First-principles data

PBEsol+DMFT run on NiBaGe3 (space group I4mm, #107) finished: γ = 4.530 mJ/(mol K²)
PBEsol+DMFT run on CuBa2O3 (space group Immm, #71), -1.2% uniaxial deformation along [010] finished: γ = 2.010 mJ/(mol K²)
PBEsol+DMFT run on ScNiAl2 (space group Cmcm) finished: γ = 4.476 mJ/(mol K²)
PBEsol+DMFT run on Co3Zn (space group P4/mmm), (110) surface, 3.6 Å film finished: γ = 145.64 mJ/(mol K²)
PBEsol+DMFT run on ordered Co2Si0.5Ge0.5 (space group Imma, #74), with the lattice vectors of Pd4SiGe finished: γ = 54.96 mJ/(mol K²)
PBEsol+DMFT run on In2V4CO (space group P-3m1, #164) finished: γ = 13.872 mJ/(mol K²)
PBEsol+DMFT run on AlNi2Mg (space group P4/mmm, #123) finished: γ = 5.692 mJ/(mol K²)
PBEsol+DMFT run on Ti6N (space group P-31m, #162) finished: γ = 19.327 mJ/(mol K²)
PBEsol+DMFT run on W3CrTa4N4 (space group I4mm, #107) finished: γ = 9.40 mJ/(mol K²)
PBEsol+DMFT run on RuMoSi (space group I4mm, #107) finished: γ = 5.670 mJ/(mol K²)
PBEsol+DMFT run on TiZr2Mg (space group P4/mmm, #123) finished: γ = 8.748 mJ/(mol K²)
PBEsol+DMFT run on NbSi2C3 (space group Imm2), (010) surface, 9.7 Å film finished: γ = 3.408 mJ/(mol K²)